Calculated properties

Formula & Symmetry & Theory & Remark & Result \\
\hline
monoclinic Y6Ge2AsS3 & C2/m, monoclinic & r2SCAN & - & cell volume V 562.3 Å³; number of formula units Z 2 \\
rhombohedral YFeO3 & R-3c, rhombohedral & PBEsol & doubtful & unit-cell volume (hexagonal axes) 310.5 Å³; number of formula units Z 6; volume per atom 10.35 Å³ \\
monoclinic CsIn2GaTh3Te3 & Cm, monoclinic & r²SCAN+rVV10 & - & cell volume (40 atoms) 1422 Å³ \\
monoclinic GdY3(PO4)4 & Cm, monoclinic & r2SCAN & - & cell volume V (Z = 2) 579.8 Å³ \\
monoclinic HfZrGe2O8 & P2, monoclinic & PBE & - & unit cell volume 151.1 Å³; number of formula units Z 1; volume per atom 12.59 Å³ \\
tetragonal Cu2GaAlSe4 & I-4, tetragonal & HSE06+D3 & - & unit cell volume 337.4 Å³; number of formula units Z 2 \\
Nb2CS MAX phase & P63/mmc & r2SCAN & - & unit-cell volume 110.5 Å³; number of atoms in the cell 8; volume per atom 13.81 Å³ \\
cubic Ba2TlTaO6 & Fm-3m, cubic & r2SCAN & - & unit cell volume (Z = 4) 599.3 Å³; volume per atom 14.98 Å³ \\
Ga3P2As & Cc & MACE-MPA-0+D3(BJ) (machine-learned potential) & - & volume of the unit cell 505.7 Å³; number of formula units Z 4 \\
NaSrLaZn3O6 & P212121 & r2SCAN & - & unit cell volume 638.4 Å³; number of formula units Z 4 \\
monoclinic LiCoPO4 & Cc, monoclinic & r²SCAN+U & - & conventional cell volume (Z = 4) 346.9 Å³; volume per atom 12.39 Å³ \\
tetragonal Ca7As3O2 & I4/mmm, tetragonal & HISS & - & cell volume 523.6 Å³; number of atoms in the cell 24 \\
rhombohedral LiMn2VO6 & R3, rhombohedral & r²SCAN+rVV10 & - & unit cell volume (hexagonal axes) 285.0 Å³; number of formula units Z 3 \\
TiTaInC & P63mc & HSE06 & - & volume of the conventional unit cell (Z = 2) 120.2 Å³ \\
monoclinic MgCd2HgSSe3 & Pm, monoclinic & MACE-MPA-0 (machine-learned potential) & - & cell volume V 229.3 Å³; number of atoms in the cell 8; volume per atom 28.66 Å³ \\
ZrPt & Pm-3m & PBE & - & unit cell volume (Z = 1) 37.64 Å³ \\
Hg3Zn2Te5 & R3m & SevenNet-0+D3(BJ) (machine-learned potential) & - & cell volume (hexagonal axes) 963.8 Å³; number of formula units Z 3; volume per atom 32.13 Å³ \\
hexagonal Sn & P6_3/mmc, hexagonal & LDA & - & volume of the unit cell 263.4 Å³; number of atoms in the cell 8 \\
zinc-blende ZnSe & F-43m & LDA & - & unit cell volume (8 atoms) 171.9 Å³; volume per atom 21.48 Å³ \\
triclinic AgZnPSO3 & P1, triclinic & HSE06 & - & volume of the unit cell 114.8 Å³; number of formula units Z 1; volume per atom 16.40 Å³ \\
monoclinic MoTeO6 & Pc, monoclinic & r2SCAN & - & volume of the conventional unit cell 193.3 Å³; number of atoms in the cell 16 \\
PdRh3 & Pm-3m & WC & - & unit cell volume 55.63 Å³; number of atoms in the cell 4; volume per atom 13.91 Å³ \\
hexagonal MnFe6Ge & P-6m2, hexagonal & r2SCAN & - & cell volume V (Z = 1) 101.6 Å³ \\
orthorhombic tridymite (SiO2) & C222_1, orthorhombic & revTPSS & - & volume of the unit cell 377.7 Å³; number of atoms in the cell 24; volume per atom 15.74 Å³ \\